{"formula": "RuO2(100) with a cubic HfO2(110) (distorted by relaxation) overlayer", "xc": "r2SCAN+rVV10", "remark": "an idealized interface; this method failed its lab check", "inverse interfacial capacitance density at fixed ionic positions [m²/F]": 3.2, "EOT increase with ions held fixed [angstrom]": 1.1}
{"formula": "α-W(100) with a monoclinic HfZrO4(001) overlayer", "xc": "r2SCAN+rVV10", "remark": "an idealized interface; this method failed its lab check", "inverse interfacial capacitance density at fixed ionic positions [m²/F]": -1.5, "EOT increase with ions held fixed [angstrom]": -0.5}
{"formula": "Ru(10-11) with a HfO2(010) (Pbca) overlayer", "xc": "r2SCAN+rVV10", "remark": "an idealized interface; this method failed its lab check", "inverse interfacial capacitance density at fixed ionic positions [m²/F]": -0.8, "EOT increase with ions held fixed [angstrom]": -0.3}